r2SCAN+rVV10 gives Sn3GeS4 (space group Pm) (at 600 K) a lattice thermal conductivity along the b axis of 2.0 W m⁻¹ K⁻¹. HSE12 gives Pd<sub>9</sub>CuBi<sub>2</sub> (space group P4/mmm) a near-Fermi-level density of states (DOS, window half-width ≈ 0.4 eV) of 0.344 states/eV per atom. r2SCAN+D3(BJ) gives Hf<sub>3</sub>PtS<sub>2</sub>Se<sub>6</sub> (space group P2/m) (-1% [010] uniaxial strain) a ΔE vs. the undeformed cell of 1.084 meV/atom and a σ (uniaxial, tension positive) of -1.412 GPa. r2SCAN meta-GGA predicts that a randomly substituted solid solution of Co<sub>2</sub>Fe<sub>0.75</sub>Mn<sub>0.25</sub>Al (space group Fm-3m) has a mean magnitude of m<sub>s</sub>(Co) inside atomic spheres of 1.21 μB, a mean magnitude of m<sub>s</sub>(Fe) inside atomic spheres of 2.90 μB, a mean magnitude of m<sub>s</sub>(Mn) inside atomic spheres of 3.08 μB and a mean magnitude of m<sub>s</sub>(Al) inside atomic spheres of 0.10 μB. HSE06 hybrid DFT gives Ba<sub>5</sub>Se<sub>4</sub>Te (space group Immm) (in the Pb<sub>5</sub>Se<sub>4</sub>Te lattice) a calculated smallest direct gap of 1.826 eV. r2SCAN with HSE06 band edges gives Ta vacancy in Li4Ta3NbO12 (space group R3) (site 3a at 0 0 0.39, in the growth that favours it most) a formation energy (charge -5, Fermi level at VBM) of 18.24 eV. r2SCAN meta-GGA predicts that HfWOs<sub>2</sub> (space group Fm-3m) has a ρ of 19.27 g/cm³, an E<sub>compound</sub> − E<sub>competing</sub> phases of 342 meV/atom, a crystal binding energy relative to isolated atoms of 7.70 eV per atom and a density of states at the Fermi level of 1.14 per eV per atom. r2SCAN meta-GGA predicts that RhAu<sub>5</sub> (space group Amm2) has a DOS at E<sub>F</sub> with SOC of 0.48 per eV per atom. r2SCAN meta-GGA gives Ni2AuSi4 (space group R-3m) a plasma frequency ω<sub>p</sub> of 5.67 eV, an rms band velocity at the Fermi level of 9.34 ×10⁵ m/s, a λ × ρ<sub>0</sub> of 14.8 ×10⁻¹⁶ Ω m², an ω<sub>p</sub>,min of 3.19 eV, a maximum Drude plasma frequency of 6.56 eV and a ρλ along the most favorable axis of 11.1 ×10⁻¹⁶ Ω m². r2SCAN meta-GGA gives Sr2Rh3ZnSb4 (space group P-4m2) a L* (CIELAB colour) of 72, an a* (CIELAB colour) of -1, a CIELAB yellow-blue coordinate b* of 18 and a CIELAB chroma C* of 18. HSE06 + SOC predicts that electrons as charge carriers in LaP<sub>7</sub> (space group P2<sub>1</sub>/c) has a thermopower S with 1e+18 carriers/cm³ at 600 K of -625 uV/K, a thermopower S with 1e+19 carriers/cm³ at 600 K of -427 uV/K, a thermopower S with 1e+20 carriers/cm³ at 600 K of -233 uV/K and a thermopower S with 1e+21 carriers/cm³ at 600 K of -73 uV/K. r2SCAN meta-GGA gives Hg2C (space group Fm-3m) a near-Fermi-level density of states (DOS, window half-width ≈ 0.2 eV) of 0.303 states/eV per atom and a mean Fermi velocity ⟨v<sub>F</sub>⟩ of 4.888 10⁵ m/s.